Calculated properties

* MgZn3Se4 (P-4m2): SevenNet-l3i5 (machine-learned potential) lowest optical phonon at the zone centre (negative if imaginary) 49.67 cm⁻¹
* PbTi2O5 (Pmmn): PET-MAD-S 1.6 (machine-learned potential) lowest optical phonon at the zone centre (negative if imaginary) 30.29 cm⁻¹
* Pb4GeSn3 (P-43m): HSE06 hybrid DFT lowest optical phonon at the zone centre (negative if imaginary) 24.33 cm⁻¹
* CoPt3O6 (Cmmm), pressure: 8 GPa: SevenNet-0 (machine-learned potential) (remark: not the ground state) lowest optical phonon at the zone centre (negative if imaginary) 74.71 cm⁻¹
* BeGaAlSe4 (I-4), -0.8% biaxial strain in the (001) plane: B3LYP+SOC lowest optical phonon at the zone centre (negative if imaginary) 98.53 cm⁻¹
* inverse Heusler Ti2CoGa: DFT (PBEsol) lowest optical phonon at the zone centre (negative if imaginary) 167.9 cm⁻¹
* Al3GaP2As2 (Amm2), uniaxial [100] strain of -0.8%: DFT (PBEsol) lowest optical phonon at the zone centre (negative if imaginary) 71.46 cm⁻¹, mean electronic relative permittivity 9.590, long-wavelength refractive index (mean over directions) 3.097
* Ti3Ge (Cmcm): DFT (PBEsol) lowest optical phonon at the zone centre (negative if imaginary) 133.3 cm⁻¹, electron-phonon coupling constant λ 0.413, electrons' mean free path at 300 K 3.045 nm
* Cd5SnS4Te2 (P3m1), in the unit cell of Cd5ZnS4Te2: r2SCAN meta-GGA lowest optical phonon at the zone centre (negative if imaginary) -38.51 cm⁻¹
* Zr2Ge (P4/nmm): DFT (PBEsol) lowest optical phonon at the zone centre (negative if imaginary) 107.4 cm⁻¹, resistivity from phonons at 300 K (in the basal plane) 30.18 μΩ cm, resistivity from phonons at 300 K (along c) 36.86 μΩ cm, electron-phonon coupling constant λ 0.413, electrons' mean free path at 300 K 5.522 nm
* Mg2Mn2SeTe3 (P-4m2), in the unit cell of Mg2Zn2SeTe3: HSE06 hybrid DFT lowest optical phonon at the zone centre (negative if imaginary) 37.24 cm⁻¹
* GeSi5C6 (R3): DFT (PBEsol) lowest optical phonon at the zone centre (negative if imaginary) 218.3 cm⁻¹, mean electronic relative permittivity 7.316, long-wavelength refractive index (mean over directions) 2.705, birefringence (extraordinary less ordinary index) 0.065
* NaBaLaBr6 (P3): r2SCAN meta-GGA lowest optical phonon at the zone centre (negative if imaginary) 54.52 cm⁻¹, mean electronic relative permittivity 3.662, long-wavelength refractive index (mean over directions) 1.914, birefringence (extraordinary less ordinary index) 0.044
* Zn4SSe2Te (Pmm2): DFT (PBEsol) lowest optical phonon at the zone centre (negative if imaginary) 50.26 cm⁻¹
* Cd3BeSeTe3 (R3m): PET-OMAD-S (machine-learned potential) lowest optical phonon at the zone centre (negative if imaginary) 24.09 cm⁻¹
* Ir7Ga (Fm-3m): r2SCAN meta-GGA lowest optical phonon at the zone centre (negative if imaginary) 78.25 cm⁻¹
* HfZr5Rh4Cu2 (I4mm), biaxially strained by +3% in the (110) plane: r2SCAN meta-GGA lowest optical phonon at the zone centre (negative if imaginary) 25.75 cm⁻¹
* ZrFe4Au (F-43m): EAM (force field) lowest optical phonon at the zone centre (negative if imaginary) 130.9 cm⁻¹
* Al2SeS (R3m): r²SCAN+D3(BJ) lowest optical phonon at the zone centre (negative if imaginary) 79.65 cm⁻¹
* LiBaSb (P6_3/mmc): DFT (PBEsol) lowest optical phonon at the zone centre (negative if imaginary) 64.05 cm⁻¹, mean lattice thermal conductivity at 300 K 2.685 W/(m K), lattice thermal conductivity across the c axis at 300 K 2.751 W/(m K), lattice thermal conductivity along the c axis at 300 K 2.552 W/(m K), mean lattice thermal conductivity at 300 K with a single isotope of each element 2.768 W/(m K)
* CaNa2SiSTe3 (Cm), in the unit cell of CaAg2SiSTe3: DFT (PBEsol) lowest optical phonon at the zone centre (negative if imaginary) 38.65 cm⁻¹, mean electronic relative permittivity 6.833, long-wavelength refractive index (mean over directions) 2.614
* TaV2N3 (P4/mmm): MACE-MPA-0 (machine-learned potential) lowest optical phonon at the zone centre (negative if imaginary) -106.0 cm⁻¹
* FrPtF6 (R-3m), biaxially strained by -1% in the (0001) plane: r2SCAN meta-GGA lowest optical phonon at the zone centre (negative if imaginary) 45.87 cm⁻¹
* cuprous phosphide (Cu3P) (Pm-3m): DFT (PBEsol) lowest optical phonon at the zone centre (negative if imaginary) -118.7 cm⁻¹
* Sn5Ge2Si3 (Imm2), biaxially strained by -0.8% in the (100) plane: MACE-MPA-0 (machine-learned potential) lowest optical phonon at the zone centre (negative if imaginary) 26.83 cm⁻¹
* In4GaP4Bi (Imm2): DFT (PBEsol) lowest optical phonon at the zone centre (negative if imaginary) 16.39 cm⁻¹
* Sn3Ge4C (P3m1), pressure: 3 GPa: DFT (PBEsol) lowest optical phonon at the zone centre (negative if imaginary) 23.19 cm⁻¹
* SrFeGe (P4/nmm): DFT (PBEsol) (remark: not the ground state) lowest optical phonon at the zone centre (negative if imaginary) 55.77 cm⁻¹
* ZrTi2Se6 (R-3), +4.5% biaxial strain parallel to (0001), zero out-of-plane strain: GFN1-xTB (tight binding) (remark: doubtful: it relaxed to a cell whose proportions differ from the given one's by over 8%) lowest optical phonon at the zone centre (negative if imaginary) 72.31 cm⁻¹
* Li2HgSiS2Se2 (C2): DFT (PBEsol) lowest optical phonon at the zone centre (negative if imaginary) 46.80 cm⁻¹, mean electronic relative permittivity 6.346, long-wavelength refractive index (mean over directions) 2.519
* tetradymite (Bi2Te2S) (R-3m): BEEF-vdW lowest optical phonon at the zone centre (negative if imaginary) 32.21 cm⁻¹
* trimagnesium dinitride (Mg3N2) (P6_3/mmc), biaxially strained by -1.5% in the (0001) plane: HSE12 lowest optical phonon at the zone centre (negative if imaginary) 142.8 cm⁻¹